First-principles data

r2SCAN+rVV10 run on Co₂MnO₅(OH) (Pmn2₁, no. 31) finished: volumetric mass density = 5.66 g/cm^3, energy above the lowest-energy combination of other phases = 38 meV per atom, E_coh per atom = 4.74 eV/atom, DOS at the Fermi level = 0.49 per eV per atom
r2SCAN run on Mg₃Ir₅B₂ (P4/mbm, no. 127) finished: volumetric mass density = 13.29 g/cm^3, energy above the lowest-energy combination of other phases = 12 meV per atom, E_coh per atom = 5.80 eV/atom, DOS at the Fermi level = 0.29 per eV per atom
r2SCAN+U run on Mn₂TiO₆ (P3̄1m, no. 162) finished: volumetric mass density = 4.92 g/cm^3, energy above the lowest-energy combination of other phases = 27 meV per atom
r2SCAN run on TaMo₇ (Immm, no. 71) finished: volumetric mass density = 11.13 g/cm^3, energy above the lowest-energy combination of other phases = 3 meV per atom, E_coh per atom = 5.99 eV/atom, DOS at the Fermi level = 0.47 per eV per atom
r2SCAN+rVV10 run on HgCd₂Te₂Se (Cmc2₁, no. 36) finished: volumetric mass density = 6.46 g/cm^3, energy above the lowest-energy combination of other phases = 35 meV per atom, E_coh per atom = 2.29 eV/atom
r2SCAN run on Ba₂CaSbO₆ (R3̄, no. 148) finished: volumetric mass density = 5.78 g/cm^3
r2SCAN run on a-W₅IrB₄ (remark: a learned potential made the glass) finished: specific mass = 15.9 g/cm^3
r2SCAN run on RbLiAuBr4 (Pmmm) finished: volumetric mass density = 4.555 g/cm^3, mean nearest-neighbour distance = 2.783 Å, unit cell dimension a = 3.962 Å, unit-cell parameter b = 7.203 Å, c = 7.779 Å, mean Li-site bond distance (CN = 8) = 3.136 Å
r2SCAN+rVV10 run on SnSbSe3 (R3m) finished: volumetric mass density = 6.01 g/cm^3, energy above the lowest-energy combination of other phases = 49 meV per atom, E_coh per atom = 3.20 eV/atom, DOS at the Fermi level = 0.57 per eV per atom
r2SCAN run on ScTa₃O₆ (R3̄, no. 148) finished: volumetric mass density = 8.38 g/cm^3, energy above the lowest-energy combination of other phases = 69 meV per atom, E_coh per atom = 7.36 eV/atom, DOS at the Fermi level = 0.13 per eV per atom
r2SCAN run on SrVO₃ (P6₃/mmc, no. 194) finished: volumetric mass density = 5.19 g/cm^3, energy above the lowest-energy combination of other phases = 56 meV per atom, E_coh per atom = 5.98 eV/atom, DOS at the Fermi level = 0.24 per eV per atom
r2SCAN run on Ga₂AlAsN₂ (P3m1, no. 156) finished: volumetric mass density = 5.182 g/cm^3, mean nearest-neighbour distance = 2.030 Å, unit cell dimension a = 3.397 Å, c = 8.640 Å, mean N-site bond distance (CN = 4) = 2.015 Å